{"compound": "KPBr4", "space_group": "P21/c", "method": "r²SCAN+rVV10", "E above hull [meV per atom]": 72, "cohesive energy of the solid [eV per atom]": 2.58, "D_calc [g/cm³]": 3.28}
{"compound": "K3USn2S6", "space_group": "C2/m", "method": "r²SCAN+rVV10", "E above hull [meV per atom]": 4, "cohesive energy of the solid [eV per atom]": 4.12, "D_calc [g/cm³]": 4.09, "heat of formation with spin-orbit effects included [eV per atom]": -1.279}
{"compound": "Sr12Ti8O27", "space_group": "P-1", "method": "r²SCAN+U", "E above hull [meV per atom]": 7, "D_calc [g/cm³]": 4.94}
{"compound": "cubic zirconium tungstate", "space_group": "P213", "method": "r2SCAN", "E above hull [meV per atom]": 47, "cohesive energy of the solid [eV per atom]": 6.69, "D_calc [g/cm³]": 4.99, "heat of formation with spin-orbit effects included [eV per atom]": -2.646, "measured": "density = 5.08 g/cm³"}